Simulation summary

Within r²SCAN, BaI4O12Pd (#1) is found to have a largest longitudinal e of 1.92 C/m², a largest longitudinal d of 49.5 pC/N, a largest shear d of 61.2 pC/N, a size of hydrostatic d of 36.8 pC/N, a largest longitudinal g of 301 mV m/N and a largest thickness coupling k2 of 47.6 %.
BaO8P2Th (#15) was studied in r²SCAN, where its mean phonon frequency (Ba) equals 76 cm-1, its mean phonon frequency (Th) equals 119 cm-1, its mean phonon frequency (P) equals 640 cm-1 and its mean phonon frequency (O) equals 492 cm-1.
Al3Ba4Si (#25) was studied in r²SCAN, where its electrons per atom (filled shells, Ba 5p) equals 6.0, its band centre from the Fermi level (filled shells, Ba 5p) equals -14.11 eV, its electrons per atom (filled shells, Al 3p) equals 2.8, its band centre from the Fermi level (filled shells, Al 3p) equals -1.52 eV, its electrons per atom (filled shells, Si 3p) equals 3.8 and its band centre from the Fermi level (filled shells, Si 3p) equals -1.64 eV.
Holes in CaO4Rh2 (#62) was studied in r²SCAN + spin-orbit coupling (remark: The undoped crystal's own electrons and holes change the coefficient by 10 μV/K or more up to 10¹⁹ per cm³ at 900 K, and the second set's often at heavier doping and lower temperature too. Those values, of which some even have their sign reversed, hang on the gap, and on giving electrons and holes the same relaxation time. r2SCAN usually makes a gap too narrow. HSE06 gives these bands a gap of 2.76 eV; The holes are so heavy that they may hop rather than move in bands, which the calculation assumes), where its Seebeck coefficient at 300 K (doping 1e+18 per cm³) equals 757 μV/K, its Seebeck coefficient at 300 K (doping 1e+19 per cm³) equals 558 μV/K, its Seebeck coefficient at 300 K (doping 1e+20 per cm³) equals 361 μV/K and its Seebeck coefficient at 300 K (doping 1e+21 per cm³) equals 177 μV/K.
Within PBEsol+DMFT, V_Ca^{0} (site 1 of 3) in Ca5MnSe6 (#12) (36-atom cell) is found to have a largest lasting moment of a d shell in the paramagnet of 4.804 μB and a largest instantaneous moment of a d shell of 4.824 μB.
Within r²SCAN+rVV10, C13H23BN2 (#4) is found to have a formation energy of -0.10 eV per atom.
Within r²SCAN+rVV10, a self-trapped hole in Ge2SiAs3 (C2/m) (remark: no self-trapped carrier was found) is found to have a trapping energy of 0.00 eV.
AsCl12La7 (#148) was studied in r²SCAN+rVV10, where its volume equals 31.2 Å³ per atom.
Nb2Se5Zn2 (#1) was studied in r²SCAN+rVV10 (remark: the magnetic order is undecided), where its magnetic moment equals 0.05 μB per atom.
Within r²SCAN, Fe4Hf3Nb (#123) is found to have a mean Bader basin volume (Hf) of 13.9 Å³, a mean Bader basin volume (Nb) of 14.7 Å³ and a mean Bader basin volume (Fe) of 16.3 Å³.
Ir6La12Sn (#204) was studied in r²SCAN, where its plasma frequency equals 1.52 eV, its rms Fermi velocity equals 2.32 ×10⁵ m/s and its resistivity times mean free path equals 53.8 ×10⁻¹⁶ Ω m².
Within r²SCAN, ordered TaGa1.5Al1.5 (#115) is found to have a shear modulus of 108 GPa, a Young's modulus of 259 GPa, a Poisson ratio of 0.20, a density of 8.69 g/cm³, a hydrostatic bulk modulus of 145 GPa and a universal anisotropy index of 0.23.
Within r²SCAN, CaY3Mg6 (P21/m) is found to have a mean field temperature of 75 K, a Curie Weiss temperature of 67 K and a magnon bandwidth of 164 meV.
Within r²SCAN, a nearest-neighbor F_O–La_Hf pair in ordered Hf0.5Zr0.5O2 (#7) (an ordered alloy) (remark: the host may rearrange around F_O–La_Hf(+2); the host may rearrange around La_Hf(+1)) is found to have a binding energy (positive if they attract) (F_O(+1) + La_Hf(+1) → F_O–La_Hf(+2)) of 0.08 eV.
Within r²SCAN, Mg2NiGa (P63/mmc) is found to have a permittivity at 633 nm (ε1) of -3.9 and a permittivity at 633 nm (ε2) of 22.
CrNi2Pt2 (#12) was studied in r²SCAN (remark: not the ground state), where its volume equals 13.2 Å³ per atom.